DFT results

Ta3C (space group Cmcm, No. 63); mBEEF (remark: doubtful: it includes the strain energy of another functional's geometry); E_form: -0.07 eV/atom
Ba2Ag2Te3 (space group C2/m, No. 12); r2SCAN+rVV10; E_form: -1.23 eV/atom
HfTi2SnS8 (space group P3m1); DFT-HSE06 (remark: doubtful: it includes the strain energy of another functional's geometry); E_form: -1.23 eV/atom
HfTiRuNi (space group P4mm); DFT-HSE06 (remark: doubtful: it includes the strain energy of another functional's geometry); E_form: -0.63 eV/atom
Tl3POS3 (space group P63, No. 173); r2SCAN+rVV10; E_form: -0.78 eV/atom
BiNiSe (space group P213); r2SCAN+rVV10; E_form: -0.27 eV/atom
C22H36CdN6O10S4 (space group P-1); r2SCAN+rVV10; E_form: -0.22 eV/atom
La4CmN5 (space group I4, No. 79); DFT-r2SCAN; E_form: -1.53 eV/atom